Calculations on corderoite (Hg3S2Cl2) with r2SCAN+rVV10 yield a total magnetic moment per atom of 0.00 μB per atom. Calculations on Zn2GeSe2S2 [Fmm2, No. 42] with r2SCAN with independent particles and HSE06's gap, at 589 nm yield a birefringence Δn at 589 nm for a photon energy below the direct gap of 0.059 and a real part of the refractive index at 589 nm (provided the direct gap exceeds the photon energy) of 2.60.